Compound & Space group & Functional & Result \\
\hline
monoclinic Ga$_2$Ag$_2$Se$_3$S & C2 & r²SCAN & density 5.43 g cm⁻³; signed distance to the hull of all other phases (positive above) 2 meV per atom; cohesive energy per atom 3.30 eV atom⁻¹ \\
orthorhombic Sc$_3$As$_2$S & Immm & r²SCAN & density 4.47 g cm⁻³; signed distance to the hull of all other phases (positive above) -5 meV per atom; cohesive energy per atom 5.26 eV atom⁻¹; N(E$_F$) 0.28 per eV per atom \\